Calculated properties

Crystal, Space group, System, Method, Remark, Result
monoclinic Y2Ba2O5, "C2/m, No. 12", -, r²SCAN, -, closest Y–O contact distance 2.21 Å; closest Ba–O contact distance 2.66 Å
orthorhombic Co6Mn5Si, "Immm, No. 71", -, r²SCAN, -, bulk elastic modulus 215 GPa
V6CoSi, Pm-3, -, r²SCAN, -, Co quadrupolar coupling constant CQ (absolute value) 8.05 MHz; highest zero-field quadrupole resonance frequency of the Co nuclei 1.63 MHz; Vzz(Si) 0.09 ×10²¹ V/m²; asymmetry parameter η of the Si EFG tensor 0.27
orthorhombic MgLa2O4, "Cmce, No. 64", hole transport, HSE06 with spin–orbit coupling, -, thermoelectric power at 600 K and a carrier density of 1e+18 cm⁻³ 828 μV/K; thermoelectric power at 600 K and a carrier density of 1e+19 cm⁻³ 630 μV/K; thermoelectric power at 600 K and a carrier density of 1e+20 cm⁻³ 432 μV/K; thermoelectric power at 600 K and a carrier density of 1e+21 cm⁻³ 243 μV/K
orthorhombic AlCo3V2, "Cmmm, No. 65", -, r2SCAN with spin–orbit coupling, -, net spin magnetization 0.66 T
In5GaF8, I-4, electrons, HSE06 with spin–orbit coupling, -, thermoelectric power at 300 K and a carrier density of 1e+18 cm⁻³ -540 μV/K; thermoelectric power at 300 K and a carrier density of 1e+19 cm⁻³ -343 μV/K; thermoelectric power at 300 K and a carrier density of 1e+20 cm⁻³ -160 μV/K; thermoelectric power at 300 K and a carrier density of 1e+21 cm⁻³ -44 μV/K
orthorhombic ordered LaGe0.5Si0.5, "Amm2, No. 38", -, r²SCAN, -, ρ × λ (worst axis) 26.7 ×10⁻¹⁶ Ω m²
Na4MgTi4Te9, P3m1, "double counting: fixed, kelvin: 600", PBEsol+DMFT at 600 K with a fixed double counting, -, share of the density of states projected onto magnetic ions at the poorer gap edge in dynamical mean-field theory (0 if there is no gap or a wide band sets it) 0.00 %
VRuAs, F-43m, -, r2SCAN+SOC, -, calculated lowest direct bandgap 1.306 eV
tetragonal Cr2La3N6(001), "I4/mmm, No. 139", N termination above La, r²SCAN, -, outward relaxation of surface N atoms relative to the slab center -0.02 Å
amorphous O66.67Zr33.33, -, Cu interstitial (Cu_i), HSE06, this method missed its lab check; a learned potential made the glass; only 2 of 6 sites gave a value, "1σ site-to-site variation in the vertical trap level above EV, charge state change 0 to -1 0.01 eV"
monoclinic Bi2AsS2, "C2/m, No. 12", "neutral vacant As site (Va_As), arsenic chemical potential at its upper limit", r2SCAN+rVV10, -, energy of formation 1.42 eV
PbSi8C, R3m, -, PBEsol, -, lowest ω_opt(Γ) (< 0 if imaginary) 35.54 cm⁻¹
monoclinic Al5S6, "C2/m, No. 12", -, PET-OMat-S (machine-learned potential), -, lowest ω_opt(Γ) (< 0 if imaginary) 133.6 cm⁻¹
hexagonal SrKBO3, "P63/mmc, No. 194", -, r²SCAN, -, formation enthalpy -2.71 eV per atom
cubic AlZrAg2, "Fm-3m, No. 225", -, r²SCAN, -, reflectance trough wavelength 420 nm; dip reflectance 39 %
orthorhombic In9Mg2Ba3, "Immm, No. 71", -, r²SCAN, -, In–In nearest-neighbor distance 2.98 Å; closest Mg–In contact distance 3.03 Å; closest Ba–In contact distance 3.56 Å
trigonal HgCsBr3, "P3121, No. 152", hole transport, HSE06 with spin–orbit coupling, -, thermoelectric power at 300 K and a carrier density of 1e+18 cm⁻³ 580 μV/K; thermoelectric power at 300 K and a carrier density of 1e+19 cm⁻³ 383 μV/K; thermoelectric power at 300 K and a carrier density of 1e+20 cm⁻³ 192 μV/K; thermoelectric power at 300 K and a carrier density of 1e+21 cm⁻³ 31 μV/K
tetragonal FeMnN2, "P-4m2, No. 115", -, r²SCAN, -, magnetic moment 0.25 μ_B/atom
tetragonal V2MgO4, "I41/amd, No. 141", -, r²SCAN, -, bulk elastic modulus 177 GPa
monoclinic TaInSrO5, "C2/c, No. 15", -, r²SCAN, -, calculated min. direct gap 3.34 eV; calculated fundamental gap including spin–orbit effects 3.30 eV
hexagonal In12Pd7La2, "P-6, No. 174", -, r²SCAN, -, average Bader volume of La 24.4 Å³; average Bader volume of Pd 22.1 Å³; average Bader volume of In 20.4 Å³
Re2O4Cl5, P1, -, r2SCAN+rVV10, -, average Bader volume of Re 11.9 Å³; average Bader volume of O 17.0 Å³; average Bader volume of Cl 29.1 Å³
rhombohedral ZnAg2CuY4, "R-3m, No. 166", -, r²SCAN, -, closest Y–Cu contact distance 3.04 Å; closest Y–Ag contact distance 3.06 Å; closest Y–Zn contact distance 3.11 Å
triclinic FeCd2GeO4, "P1, No. 1", -, r2SCAN+U, -, calculated band gap 1.22 eV
orthorhombic Fe5Si, "Cmmm, No. 65", -, r²SCAN, -, lowest ω_opt(Γ) (< 0 if imaginary) 127.7 cm⁻¹
tetragonal AgPd2Ca3, "P4/mmm, No. 123", -, r²SCAN, -, volume 22.7 Å³ per atom
monoclinic PuBr4, "C2/m, No. 12", -, r2SCAN+rVV10, -, "hole eff. mass (3° from a) 0.68 m0; b-axis hole mass mh,b 2.6 m0; hole effective mass at 3° from the c* axis 4.0 m0"
rhombohedral GeSb2SeTe3, "R3m, No. 160", -, r2SCAN+rVV10, -, lowest ω_opt(Γ) (< 0 if imaginary) 32.68 cm⁻¹
PdCu2Au6, C2/m, -, r²SCAN, -, Cu quadrupolar coupling constant CQ (absolute value) 4.40 MHz; highest zero-field quadrupole resonance frequency of the Cu nuclei 2.22 MHz
rhombohedral TlSeO4, "R-3, No. 148", -, r²SCAN, -, average QTAIM charge of Tl 1.35 e; average QTAIM charge of Se 2.95 e; average QTAIM charge of O -1.07 e
monoclinic OsHg3F6, "C2/m, No. 12", -, r2SCAN+rVV10, -, average QTAIM charge of Hg 0.32 e; average QTAIM charge of Os 2.74 e; average QTAIM charge of F -0.62 e